First-principles data

[a learned potential, on a structure that the potential relaxed and DFT didn't] ordered Cs0.75Li0.25F [R-3c]: V_MLIP (MLIP-relaxed geometry, not DFT-relaxed) = 22.58 Å3/atom, formation energy from a machine-learning potential on its own relaxed structure without DFT relaxation = -2.927 eV atom⁻¹, MLIP energy above competing phases (MLIP-relaxed structure, no DFT relaxation) = 31 meV atom⁻¹
[a learned potential, on a structure that the potential relaxed and DFT didn't] magnesium titanium rhenium nitride Mg2Ti5ReN8 [Immm]: V_MLIP (MLIP-relaxed geometry, not DFT-relaxed) = 9.46 Å3/atom, formation energy from a machine-learning potential on its own relaxed structure without DFT relaxation = -1.361 eV atom⁻¹, MLIP energy above competing phases (MLIP-relaxed structure, no DFT relaxation) = 42 meV atom⁻¹